First-principles data

1. Pd3S in Cmcm, No. 63: r2SCAN + spin-orbit coupling (remark: The undoped crystal's own electrons and holes change the coefficient by 10 μV/K or more up to 10²¹ per cm³ at 300 K, up to 10²¹ at 600 K and up to 10²¹ at 900 K, and the second set's often at heavier doping and lower temperature too. Those values, of which some even have their sign reversed, hang on the overlap, and on giving electrons and holes the same relaxation time. r2SCAN can close a real gap. HSE06 gives these bands no gap) intrinsic Scc(300 K) -7 uV/K, intrinsic Scc(600 K) -19 uV/K, intrinsic Scc(900 K) -29 uV/K
2. potassium aurate in Pmmm, No. 47: r2SCAN + spin-orbit coupling intrinsic S at 900 K -384 uV/K
3. TaRuP in Pnma: HSE06 + spin-orbit coupling a-axis Seebeck coefficient αa (undoped, T = 300 K) -13 uV/K, a-axis Seebeck coefficient αa (undoped, T = 600 K) -21 uV/K, a-axis Seebeck coefficient αa (undoped, T = 900 K) -24 uV/K, Seebeck coefficient Sb of the undoped material at 300 K 0 uV/K, Seebeck coefficient Sb of the undoped material at 600 K 0 uV/K, Seebeck coefficient Sb of the undoped material at 900 K -2 uV/K
4. BaAl2Si2 in I4/mmm: r2SCAN + spin-orbit coupling (remark: The undoped crystal's own electrons and holes change the coefficient by 10 μV/K or more up to 10²¹ per cm³ at 300 K, up to 10²¹ at 600 K and up to 10²¹ at 900 K, and the second set's often at heavier doping and lower temperature too. Those values hang on the overlap, and on giving electrons and holes the same relaxation time. r2SCAN can close a real gap. HSE06 gives these bands no gap) a-axis Seebeck coefficient αa (undoped, T = 300 K) -2 uV/K, a-axis Seebeck coefficient αa (undoped, T = 600 K) -5 uV/K, a-axis Seebeck coefficient αa (undoped, T = 900 K) -7 uV/K, intrinsic Scc(300 K) 11 uV/K, intrinsic Scc(600 K) 20 uV/K, intrinsic Scc(900 K) 27 uV/K
5. marcasite iron disulfide in Pnnm, No. 58: r2SCAN + spin-orbit coupling (remark: The undoped crystal's own electrons and holes change the coefficient by 10 μV/K or more up to 10¹⁸ per cm³ at 900 K, and the second set's often at heavier doping and lower temperature too. Those values hang on the gap, and on giving electrons and holes the same relaxation time. r2SCAN usually makes a gap too narrow. HSE06 gives these bands a gap of 2.23 eV) intrinsic S at 900 K -191 uV/K
6. TiP2 in Pnma: r2SCAN + spin-orbit coupling (remark: The undoped crystal's own electrons and holes change the coefficient by 10 μV/K or more up to 10²¹ per cm³ at 300 K, up to 10²¹ at 600 K and up to 10²¹ at 900 K, and the second set's often at heavier doping and lower temperature too. Those values, of which some even have their sign reversed, hang on the overlap, and on giving electrons and holes the same relaxation time. r2SCAN can close a real gap) intrinsic Scc(300 K) -16 uV/K, intrinsic Scc(600 K) -29 uV/K, intrinsic Scc(900 K) -39 uV/K
7. Lu3BiO3 in C2/m, No. 12: r2SCAN + spin-orbit coupling (remark: The undoped crystal's own electrons and holes change the coefficient by 10 μV/K or more up to 10¹⁸ per cm³ at 300 K, up to 10¹⁹ at 600 K and up to 10²⁰ at 900 K, and the second set's often at heavier doping and lower temperature too. Those values hang on the gap, and on giving electrons and holes the same relaxation time. r2SCAN usually makes a gap too narrow. HSE06 gives these bands a gap of 0.48 eV) intrinsic Seebeck coefficient along the direction of highest electrical conductivity at 300 K 505 uV/K, intrinsic Seebeck coefficient along the direction of highest electrical conductivity at 600 K 298 uV/K, intrinsic Seebeck coefficient along the direction of highest electrical conductivity at 900 K 235 uV/K, thermopower S at 300 K (undoped, direction of second-highest electrical conductivity) -178 uV/K, thermopower S at 600 K (undoped, direction of second-highest electrical conductivity) -123 uV/K, thermopower S at 900 K (undoped, direction of second-highest electrical conductivity) -102 uV/K
8. HgCd2S3 in Cc, No. 9: r2SCAN + spin-orbit coupling (remark: The undoped crystal's own electrons and holes change the coefficient by 10 μV/K or more up to 10¹⁸ per cm³ at 900 K, and the second set's often at heavier doping and lower temperature too. Those values hang on the gap, and on giving electrons and holes the same relaxation time. r2SCAN usually makes a gap too narrow. HSE06 gives these bands a gap of 1.51 eV) intrinsic Seebeck coefficient along the direction of highest electrical conductivity at 600 K -524 uV/K, intrinsic Seebeck coefficient along the direction of highest electrical conductivity at 900 K -332 uV/K, thermopower S at 600 K (undoped, direction of second-highest electrical conductivity) -537 uV/K, thermopower S at 900 K (undoped, direction of second-highest electrical conductivity) -336 uV/K, S (undoped, third-best conducting axis, 600 K) -541 uV/K, S (undoped, third-best conducting axis, 900 K) -342 uV/K